Formula & Space group & Functional & Antiferromagnetic ordering temperature [K] & T$_{ord}$ (mean field) [K] & Weiss temperature [K] & Width of the magnon spectrum [meV] & Maximum magnon propagation speed [km/s] & Minimum magnon velocity v$_{min}$ [km/s] \\
\hline
LiCrGeS$_{3}$ & P2$_{1}$/m, monoclinic & r2SCAN+rVV10 & 61 & 143 & -29 & 33 & 8.8 & 1.2 \\